With r2SCAN+rVV10, we obtain for Pb2CsClF4 [P4mm, No. 99] a magnetic moment of 0.00 μB per formula unit. With DFT (r2SCAN), we obtain for WMgBaO5 [P21/c, No. 14] a magnetic moment of 0.00 μB per formula unit. With DFT (r2SCAN), we obtain for Ir2O3F [C2/m] (remark: the magnetic order is undecided) a magnetic moment of 0.2 μB/formula unit. Calculations on Sc5Nb5Si8 [P-1] with DFT (PBE) yield a magnetic moment of 0.00 μB per formula unit. Calculations on KCrAs2O7 [C2] with DFT (PBEsol) (remark: another spin order may be lower) yield a magnetic moment per formula unit of 3.00 μB. With hybrid DFT (HSE06), we obtain for Mn2SrBaF12 [R-3m, No. 166] (remark: another spin order may be lower) a net moment per formula unit of 6.00 μB. Calculations on In24Sc7LaS48 [R3, No. 146] with r2SCANh yield a total magnetic moment per formula unit of 0.00 μB. With DFT (r2SCAN), we obtain for IrFe5 [Cmmm, No. 65] a total spin moment of 14.63 μB per formula unit. Calculations on Mn5Ge [P-3m1, No. 164] with revTPSS yield a net magnetic moment per formula unit of 17.06 μB. With DFT (r2SCAN), we obtain for MgTm4S7 [Cm, No. 8] (remark: 4f moments left out) a net moment per formula unit of 0.00 μB. Calculations on RuNa2I6 [R-3, No. 148] with HISS (remark: another spin order may be lower) yield a total magnetic moment of 2.00 μB per formula unit. Calculations on AuPtIrMn [Pmmm, No. 47] with LDA (VWN) yield a magnetic moment per formula unit of 0.00 μB. With LDA+SOC, we obtain for Pt2UP2 [P4/nmm, No. 129] (remark: another spin order may be lower) a net moment per formula unit of 1.85 μB. With r2SCAN+D4, we obtain for ZnLiTeCl [Pca21, No. 29] a magnetic moment of 0.00 μB/formula unit. With DFT (r2SCAN), we obtain for Sn3Ge5O12 [R-3, No. 148] a magnetic moment per formula unit of 0.00 μB. Calculations on NiPtBa2Sb2 [P-6m2, No. 187] with DFT (r2SCAN) (remark: another spin order may be lower) yield a magnetic moment per formula unit of 0.53 μB. Calculations on trisodium hexafluorochromate (Na3CrF6) [P21/c, No. 14] with r2SCAN+U yield a total magnetic moment of 3.0 μB/formula unit. With DFT (LDA), we obtain for Zr2Ti [P63/mmc, No. 194] a total magnetic moment per formula unit of 0.43 μB. Calculations on Al3Ag3Co2 [P4/mmm, No. 123] with DFT (LDA) (remark: another spin order may be lower) yield a net moment of 0.56 μB per formula unit. Calculations on magnesium tetraborate (MgB4O7) [Ama2, No. 40] with r2SCAN+rVV10 yield a total spin moment per formula unit of 0.00 μB. With r2SCAN+rVV10, we obtain for cadmium metagermanate ilmenite [R-3, No. 148] a magnetic moment of 0.00 μB per formula unit. With r2SCAN+rVV10, we obtain for MnP-type iron(III) phosphide a total magnetic moment of 0.00 μB per formula unit. Calculations on BaLaZnAmO5 [Fmmm] with DFT (r2SCAN) yield a magnetic moment of 6.00 μB/formula unit. With DFT (r2SCAN), we obtain for In2Hg3Mg [P-6m2, No. 187] a total magnetic moment of 0.00 μB per formula unit.